Computed values

Crystal; Space group; System; Functional; Remark; Result
Li2SnF6; P-31m; -; r²SCAN; -; "energy above hull 0.0 meV/atom; cohesive energy 4.29 eV/atom; density 4.28 g/cm³; formation energy with spin-orbit coupling -2.988 eV/atom"
TlPbCu2F8; I-4; -; r²SCAN; -; "sizes of spin moments (with spin-orbit coupling, Cu) 0.50 μB; net spin moment (with spin-orbit coupling) 1.00 μB per formula unit"
NbVW6; P4/mmm; -; r²SCAN; -; volume 15.8 Å³/atom
LiPbCrCl6; P-31c, #163; -; HSE; -; theoretical band gap 3.13 eV
YWN3; C2/m, #12; -; r²SCAN shifted to the HSE06 gap; -; "refractive index at 589 nm (at 27° from a) 2.63; refractive index at 589 nm (along b) 3.20; refractive index at 589 nm (at 24° from c) 3.27"
Zr2AuZn2; P4/mbm; -; r²SCAN; -; "field gradient Vzz (Zr) -9.08 ×10²¹ V/m²; field gradient's asymmetry (Zr) 0.29; quadrupole coupling size (Zr) 38.6 MHz; highest NQR line (Zr) 11.4 MHz; field gradient Vzz (Zn) -2.02 ×10²¹ V/m²; field gradient's asymmetry (Zn) 0.58"
Sr6YAl(BO3)6; R-3, #148; magnesium at the aluminum position (Mg_Al); r²SCAN with HSE06 band edges; further charges may be stable; emission width at 300 K (electron capture at charge 0) 0.80 eV
In2CrSbO8; Cmmm, #65; -; r²SCAN+U and HSE06; -; highest polar longitudinal frequency 835 cm-1